Formula & Space group & Functional & Remark & Result \\
\hline
CuRh & P-3m1 & r²SCAN & - & cell volume 51.36 Å³; number of atoms in the cell 4 \\
monoclinic F₆Fe₂NiO & #9 & r2SCAN+U & - & cell volume (Z = 4) 458.8 Å³ \\
cubic W & #229 & PET-OMat-S (machine-learned potential) & - & unit cell volume (2 atoms) 32.34 Å³ \\
tetragonal intermetallic NiSn₂ & #140 & MACE-MPA-0 (machine-learned potential) & - & unit cell volume (12 atoms) 232.8 Å³; volume per atom 19.40 Å³ \\
trigonal titanium zirconium tantalum sulfide (TiZrTaS₆) & #156 & BEEF-vdW & doubtful: it relaxed to a cell whose proportions differ from the given one's by over 8% & conventional cell volume 200.1 Å³; number of formula units Z 1 \\
orthorhombic cesium erbium zinc selenide (CsErZnSe₃) & #63 & r2SCAN+rVV10 & - & unit-cell volume 698.2 Å³; number of formula units Z 4 \\
hexagonal cesium titanium chloride (CsTiCl₃) & #194 & PBE & - & volume of the conventional unit cell (10 atoms) 286.0 Å³; volume per atom 28.60 Å³ \\
HfCu & Pm-3m & PW91 & - & volume of the unit cell 34.06 Å³; number of formula units Z 1 \\
monoclinic Bi₂ClI & #12 & r2SCAN+rVV10 & - & unit cell volume 564.2 Å³; number of formula units Z 4 \\
orthorhombic intermetallic HfIrCu & #63 & PET-MAD-S 1.6 (machine-learned potential) & - & cell volume V 192.4 Å³; number of formula units Z 4 \\
rhombohedral InS₃Si & #148 & HSE06 & - & unit cell volume (hexagonal axes, Z = 6) 736.5 Å³; volume per atom 24.55 Å³ \\
rhombohedral hafnium tin sulfide (HfSnS₂) & #166 & PET-OMat-S (machine-learned potential) & - & unit-cell volume (hexagonal axes, Z = 3) 286.4 Å³ \\
monoclinic CaHfO₅Si & #15 & MACE-MPA-0 (machine-learned potential) & - & unit cell volume 418.0 Å³; number of atoms in the cell 32; volume per atom 13.06 Å³ \\
monoclinic strontium oxide (SrO₂) & #15 & SCAN & - & unit cell volume 179.7 Å³; number of atoms in the cell 12; volume per atom 14.97 Å³ \\
orthorhombic GeO₁₆Si₄Sn₂Zr & #69 & rigid-ion Morse (force field) & - & volume of the unit cell 958.1 Å³; number of formula units Z 4 \\
BiAlS3 & P21/m & r2SCAN+rVV10 & - & unit cell volume (Z = 2) 252.0 Å³; volume per atom 25.20 Å³ \\
trigonal Ba₃Ge₂MgO₈ & #147 & r²SCAN & - & cell volume (Z = 3) 629.6 Å³; volume per atom 14.99 Å³ \\
orthorhombic zinc zirconium oxide (Zn₃Zr₂O₇) & #36 & HSE06 & - & conventional cell volume (Z = 4) 550.6 Å³ \\
Ti2Ta2Mn & Fmmm & r²SCAN & - & cell volume 319.4 Å³; number of formula units Z 4 \\
tetragonal AsBaNi₂P & #107 & PBEsol & - & cell volume (10 atoms) 186.5 Å³; volume per atom 18.65 Å³ \\
LiSrMgN2 & P3m1 & r2SCAN+rVV10 & - & conventional cell volume 68.25 Å³; number of formula units Z 1; volume per atom 13.65 Å³ \\
tetragonal hafnium tantalum carbide (HfTa₃C₄) & #123 & r²SCAN & - & unit cell volume 91.23 Å³; number of formula units Z 1 \\
NbWMo6 & P4/mmm & PBEsol & - & unit cell volume 125.0 Å³; number of atoms in the cell 8 \\
orthorhombic lanthanum vanadium oxide (LaV₃O₉) & #33 & PBEsol & - & volume of the unit cell 559.0 Å³; number of atoms in the cell 52 \\
monoclinic hafnium titanium selenide (Hf₂TiSe₆) & #12 & PBE+D3(BJ) & - & cell volume V 414.5 Å³; number of formula units Z 2 \\
tetragonal potassium zinc selenide (K₂Zn₁₃Se₁₄) & #115 & r2SCAN+rVV10 & - & unit cell volume 668.5 Å³; number of formula units Z 1 \\
Ni3Ir2 & R-3m & r²SCAN & - & cell volume V (hexagonal axes, 15 atoms) 186.3 Å³; volume per atom 12.42 Å³ \\
tetragonal intermetallic CdIn₈ & #139 & SevenNet-0 (machine-learned potential) & - & unit-cell volume 490.6 Å³; number of atoms in the cell 18 \\
cubic cobalt sulfide (Co₂S) & #225 & PBE & - & unit cell volume 135.7 Å³; number of formula units Z 4 \\
rhombohedral tungsten gallium carbide (W₂GaC) & #160 & OFR2 & - & unit cell volume (hexagonal axes, 12 atoms) 155.0 Å³; volume per atom 12.91 Å³ \\
tetragonal lanthanum palladium silver silicide (La₂Pd₄AgSi₃) & #115 & r²SCAN & - & conventional cell volume (10 atoms) 190.3 Å³ \\
α-Zr & - & PBE & - & volume of the conventional unit cell (2 atoms) 46.77 Å³ \\